compound  symmetry  method  result
LiCa4SnGe2  I4/mcm  r2SCAN  largest local moment 0.05 Bohr magnetons; magnetization 0.02 T; modulus of the electron spin polarization P(E_F) 40 %
Co6IrPd  P-6m2  r2SCAN  largest local moment 2.03 Bohr magnetons; magnetization 1.52 T; modulus of the electron spin polarization P(E_F) 65 %; E(lowest non-FM order) − E(FM) 61 meV per magnetic atom
MnCo4Al8  I4/mmm  r2SCAN  largest local moment 3.89 Bohr magnetons; magnetization 0.37 T; modulus of the electron spin polarization P(E_F) 24 %; E(lowest non-FM order) − E(FM) 67 meV per magnetic atom
Cu2BeF6  P21/c  r2SCAN+rVV10  largest local moment 0.76 Bohr magnetons; magnetization 0.00 T; E(lowest non-FM order) − E(FM) -6 meV per magnetic atom